trigonal Ce2TeS2 (P-3m1, no. 164) / r2SCAN+rVV10 / distance to the next valence band of its spin 0.28 eV